Computed values

Q: What does r2SCAN give for RhAsS (space group P2₁3)?
A: The E above hull is 7 meV per atom, the E_coh per atom is 4.49 eV/atom and the density ρ is 7.12 g cm⁻³.
Experimentally, RhAsS (pyrite-type derivative) has a density of 7.22 g/cm³ (298 K, X-ray density).

Q: What does optB88-vdW give for LaLuAg2O2 (space group Imma)?
A: The V/N is 19.4 A^3/atom.

Task: estimate the r2SCAN+rVV10 result for a film of ThSe₂ (001) on BeF₂ (101̄0).
Answer: interface separation energy 0.936 J m-2, minimum distance across the interface d_min 2.27 angstrom and interface dipole barrier -1.31 eV

Q: What does r2SCAN+rVV10 give for a film of Ba₂BiSbO₆ (0001) on WS₂ (0001)?
A: The interface separation energy is 0.276 J m-2, the minimum distance across the interface d_min is 3.20 angstrom and the interface dipole barrier is -0.102 eV.

Task: estimate the r2SCAN+U result for Co3Al2Si3O12 (space group Ia-3d) (at 300 K).
Answer: κ_lat 2.3 W m-1 K-1, κ_lat without phonon-isotope scattering 2.4 W m-1 K-1, lattice thermal conductivity at a crystallite size of 100 nm 2.2 W m-1 K-1, lattice component of thermal diffusivity 0.77 mm²/s, isochoric heat capacity per unit volume 2.96 MJ/(m³ K) and anharmonic linewidth/frequency (heat-capacity-weighted, %) 5.3

Q: What does r2SCAN give for sodium strontium aluminum phosphide (NaSr₂AlP₃) (space group C2/m) (T/K = 600)?
A: The lattice thermal conductivity κ_L of an individual 100 nm crystallite along the a axis is 0.61 W m-1 K-1, the lattice thermal conductivity along the b axis within a single 100 nm grain is 0.75 W m-1 K-1 and the single-grain lattice thermal conductivity κ_l (c axis, 100 nm grain) is 0.62 W m-1 K-1.

Task: estimate the r2SCAN result for SrPd2InGa2 (space group P-3m1).
Answer: average Bader volume of Sr 20.4 Å³, average Bader volume of Pd 23.2 Å³, average Bader volume of In 17.6 Å³ and average Bader volume of Ga 20.7 Å³

Q: What does r2SCAN give for lithium silver telluride (LiAgTe) (space group F4̄3m)?
A: The electron band mass is 0.15 m0.